Calculated properties

vdW-DF-cx run on trigonal La₂Se₂S (P3̄m1) (remark: doubtful: it relaxed to a cell whose proportions differ from the given one's by over 8%) finished: calculated minimum vertical band gap = 1.566 eV
HSE06@PBE run on tetragonal NaZnAs (P4/nmm), under biaxial strain of -0.75% in the (001) plane finished: calculated minimum vertical band gap = 1.230 eV
PBEsol+U run on roquesite (CuInS₂) finished: calculated minimum vertical band gap = 0.396 eV [expt.: band gap = 1.5 eV (tetragonal, direct)]
HSE06@PBE run on w-AlN, under biaxial strain of -1% in the (0001) plane finished: calculated minimum vertical band gap = 5.771 eV [expt.: unstrained AlN (adamantine, P63mc): band gap = 6.2 eV (300 K)]
HSE run on ScAlN2 (P3m1), -4.5% biaxial strain in the (0001) plane, other dimensions held finished: calculated minimum vertical band gap = 4.424 eV
r²SCAN+D3(BJ) run on rhombohedral SrMgSe₂ (R3̄m), under biaxial strain of -2.25% in the (0001) plane finished: calculated minimum vertical band gap = 3.348 eV
LDA run on WSeTe, sheet, bilayer, one layer rotated by 180°, Te directly above W finished: calculated minimum vertical band gap = 0.967 eV
HSE06@PBE run on wurtzite GaN (P6₃mc), -3% axial strain along [0001] at fixed cross-section finished: calculated minimum vertical band gap = 3.400 eV [expt.: unstrained GaN (wurtzite, P63mc): band gap = 3.39 eV (298 K)]